{"compound": "CuMnP2Se6", "space_group": "P1", "method": "r2SCAN+rVV10", "unit cell volume [Å³]": 226.2, "number of atoms in the cell": 10, "volume per atom [Å³]": 22.62}
{"compound": "InAl4N5", "space_group": "I-4", "method": "PET-OMAD-S (machine-learned potential)", "unit-cell volume [Å³]": 226.7, "number of atoms in the cell": 20}
{"compound": "KCoCl3", "space_group": "Pnma", "method": "r2SCAN+U", "cell volume V (20 atoms) [Å³]": 460.8}
{"compound": "PaCo2Si2", "space_group": "I4/mmm", "method": "DFT-r2SCAN", "volume of the conventional unit cell (Z = 2) [Å³]": 147.1}
{"compound": "Te4O11F2", "space_group": "C2", "method": "DFT-r2SCAN", "conventional cell volume (68 atoms) [Å³]": 775.9}
{"compound": "Hg6SSe5", "space_group": "Cm", "method": "Stillinger-Weber (force field)", "cell volume V (Z = 2) [Å³]": 662.6}
{"compound": "ScSbS", "space_group": "P4/nmm", "method": "PET-OMat-S (machine-learned potential)", "conventional cell volume [Å³]": 132.1, "number of atoms in the cell": 6, "volume per atom [Å³]": 22.02}
{"compound": "Sc2Ge2S5", "space_group": "P-3m1", "method": "rev-vdW-DF2", "cell volume V [Å³]": 186.0, "number of formula units Z": 1}
{"compound": "HfH2Se", "space_group": "R3m", "method": "DFT-r2SCAN", "cell volume V (hexagonal axes) [Å³]": 143.5, "number of atoms in the cell": 12}
{"compound": "Au2PtIn", "space_group": "I4/mmm", "method": "SG4", "cell volume V [Å³]": 137.2, "number of formula units Z": 2, "volume per atom [Å³]": 17.14}
{"compound": "K4MnCl6", "space_group": "Im-3m", "method": "r2SCAN+U+rVV10", "conventional cell volume (Z = 2) [Å³]": 678.9}
{"compound": "IrPt2", "space_group": "C2/m", "method": "DFT-PBEsol", "unit cell volume [Å³]": 88.19, "number of formula units Z": 2}
{"compound": "Cu2Hg2O5", "space_group": "P-1", "method": "r2SCAN+rVV10", "unit cell volume (18 atoms) [Å³]": 251.3}
{"compound": "CrWO4", "space_group": "I4_1md", "method": "DFT-r2SCAN", "unit cell volume [Å³]": 255.4, "number of atoms in the cell": 24, "volume per atom [Å³]": 10.64}
{"compound": "Sn2GeSi5", "space_group": "Pm", "method": "DFT-PBEsol", "unit cell volume (8 atoms) [Å³]": 189.3}
{"compound": "TiGeSi", "space_group": "C2/c", "method": "DFT-PBEsol", "unit cell volume [Å³]": 175.6, "number of atoms in the cell": 12}
{"compound": "C54-TiSi2", "method": "MS-PBEl", "unit cell volume (Z = 8) [Å³]": 338.1}
{"compound": "W2Ru3Ga", "space_group": "P4/mmm", "method": "DFT-r2SCAN", "unit cell volume [Å³]": 85.86, "number of formula units Z": 1}
{"compound": "Zr4RuAlC2", "space_group": "P-6m2", "method": "DFT-r2SCAN", "volume of the unit cell [Å³]": 131.9, "number of atoms in the cell": 8, "volume per atom [Å³]": 16.48}
{"compound": "wurtzite LaN", "method": "DFT-PBEsol", "unit cell volume (Z = 2) [Å³]": 85.22, "volume per atom [Å³]": 21.31}
{"compound": "KSc2InS4", "space_group": "P2/m", "method": "HSEsol", "unit cell volume (Z = 1) [Å³]": 177.0}
{"compound": "NaCu2Se2", "space_group": "I4/mmm", "method": "DFT-PBE", "unit cell volume (10 atoms) [Å³]": 200.2}
{"compound": "W2CuCS2", "space_group": "P3m1", "method": "HSE12s", "conventional cell volume (6 atoms) [Å³]": 85.43}
{"compound": "V5MoCr4", "space_group": "P4/mmm", "method": "DFT-r2SCAN", "unit-cell volume [Å³]": 130.9, "number of formula units Z": 1}
{"compound": "Sn2HfRuO6", "space_group": "Fm-3m", "method": "SCAN", "remark": "doubtful: the run may have ended in a false, metastable or unconverged electronic or spin state", "volume of the conventional unit cell (40 atoms) [Å³]": 510.9}
{"compound": "Ba3Sc2N4", "space_group": "C2/c", "method": "DFT-r2SCAN", "unit cell volume (Z = 4) [Å³]": 730.1}
{"compound": "CaSnPb3S5", "space_group": "Imm2", "method": "PET-MAD-S 1.6 (machine-learned potential)", "cell volume [Å³]": 516.1, "number of formula units Z": 2, "volume per atom [Å³]": 25.81}
{"compound": "NdNiGe3", "space_group": "I4mm", "method": "DFT-r2SCAN", "cell volume (Z = 2) [Å³]": 183.7}
{"compound": "Pb3Hg3S4Se2", "space_group": "P3m1", "method": "vdW-DF3-opt2", "conventional cell volume [Å³]": 376.8, "number of atoms in the cell": 12}
{"compound": "Y3PdCu2", "space_group": "P4/mmm", "method": "PET-OMat-S (machine-learned potential)", "volume of the conventional unit cell [Å³]": 127.3, "number of formula units Z": 1}
{"compound": "Sr2LaTaO6", "space_group": "P1", "method": "DFT-r2SCAN", "unit cell volume [Å³]": 300.4, "number of atoms in the cell": 20, "volume per atom [Å³]": 15.02}
{"compound": "CaAgSeI", "space_group": "R-3m", "method": "vdW-DF3-opt1", "unit cell volume (hexagonal axes) [Å³]": 681.6, "number of formula units Z": 6}